compound, space group, functional, result
Al2AgMg3Y3, No. 189, r2SCAN meta-GGA, ε2 at 3 eV excluding the intraband (Drude) term 8.2; ε2 at 5 eV excluding the intraband (Drude) term 6.2
Ru5WTi6, No. 71, r2SCAN meta-GGA, ε2 at 0.5 eV excluding the intraband (Drude) term 37; ε2 at 0.75 eV excluding the intraband (Drude) term 21; ε2 at 1 eV excluding the intraband (Drude) term 12; ε2 at 1.25 eV excluding the intraband (Drude) term 13; ε2 at 1.5 eV excluding the intraband (Drude) term 24; ε2 at 2 eV excluding the intraband (Drude) term 43
Ga4CuIr5, No. 123, r2SCAN meta-GGA, ε2 at 0.5 eV excluding the intraband (Drude) term 27; ε2 at 0.75 eV excluding the intraband (Drude) term 25; ε2 at 1 eV excluding the intraband (Drude) term 30; ε2 at 1.25 eV excluding the intraband (Drude) term 25; ε2 at 1.5 eV excluding the intraband (Drude) term 21; ε2 at 2 eV excluding the intraband (Drude) term 17
Sn2InSr2, No. 128, r2SCAN meta-GGA, ε2 at 0.5 eV excluding the intraband (Drude) term 39; ε2 at 0.75 eV excluding the intraband (Drude) term 43; ε2 at 1 eV excluding the intraband (Drude) term 31; ε2 at 1.25 eV excluding the intraband (Drude) term 28; ε2 at 1.5 eV excluding the intraband (Drude) term 23; ε2 at 2 eV excluding the intraband (Drude) term 17
Y8As3PTe3, R-3m, r2SCAN+rVV10, ε2 at 3 eV excluding the intraband (Drude) term 7.9; ε2 at 5 eV excluding the intraband (Drude) term 8.7
Ir3SmB2, No. 191, r2SCAN meta-GGA, ε2 at 3 eV excluding the intraband (Drude) term 18; ε2 at 5 eV excluding the intraband (Drude) term 11
Zn2Hf2Mg, No. 127, r2SCAN meta-GGA, ε2 at 0.5 eV excluding the intraband (Drude) term 40; ε2 at 0.75 eV excluding the intraband (Drude) term 37; ε2 at 1 eV excluding the intraband (Drude) term 37; ε2 at 1.25 eV excluding the intraband (Drude) term 33; ε2 at 1.5 eV excluding the intraband (Drude) term 26; ε2 at 2 eV excluding the intraband (Drude) term 24
Zn3AuNi, No. 11, r2SCAN meta-GGA, ε2 at 0.5 eV excluding the intraband (Drude) term 77; ε2 at 0.75 eV excluding the intraband (Drude) term 42; ε2 at 1 eV excluding the intraband (Drude) term 33; ε2 at 1.25 eV excluding the intraband (Drude) term 26; ε2 at 1.5 eV excluding the intraband (Drude) term 22; ε2 at 2 eV excluding the intraband (Drude) term 18
AlRhMg2, No. 99, r2SCAN meta-GGA, ε2 at 0.5 eV excluding the intraband (Drude) term 26; ε2 at 0.75 eV excluding the intraband (Drude) term 50; ε2 at 1 eV excluding the intraband (Drude) term 48; ε2 at 1.25 eV excluding the intraband (Drude) term 40; ε2 at 1.5 eV excluding the intraband (Drude) term 27; ε2 at 2 eV excluding the intraband (Drude) term 17
Ga5AgSc3, No. 189, r2SCAN meta-GGA, ε2 at 3 eV excluding the intraband (Drude) term 17; ε2 at 5 eV excluding the intraband (Drude) term 9.3
Pd8Sc2P, No. 71, r2SCAN meta-GGA, ε2 at 3 eV excluding the intraband (Drude) term 18; ε2 at 5 eV excluding the intraband (Drude) term 11
InZn2Cu, No. 11, r2SCAN meta-GGA, ε2 at 3 eV excluding the intraband (Drude) term 7.8; ε2 at 5 eV excluding the intraband (Drude) term 3.1